DFT results

orthorhombic Sr2AgGa3 (Fmmm, no. 69) | r²SCAN | closest Ga–Ga contact distance 2.50 Å | Ag–Ga nearest-neighbor distance 2.67 Å | Sr–Ag nearest-neighbor distance 3.34 Å
monoclinic CeUPu2N4 (P2/m, no. 10) | r²SCAN | DOS at EF with SOC 0.61 per eV per atom
Cs3B6H12Se4Br (P63mc), interstitial H | HSE | (−/+) charge transition level above the VBM 2.43 eV | (−/+) charge transition level below the CBM 3.19 eV
Zr6InBi (Pm-3) | optPBE-vdW | theoretical E_gap 0.0 eV
NbN (100) [Fm-3m]/BaSiN2 (010) [Cmce] stack | r2SCAN+rVV10 (remark: this method failed a lab check: work of separation) | interface separation energy 0.632 J/m2
Sc3O4At (P4/mmm) | HSE | formation energy per atom -3.2 eV per atom
trigonal Sc3HfZn8 (P3m1, no. 156) | r²SCAN | DOS at EF 0.59 per eV per atom
tetragonal HfTi2Ga4 (I4/mmm, no. 139) | r²SCAN | Re εr at 633 nm wavelength 5.4 | dielectric loss factor ε″ at 633 nm wavelength 21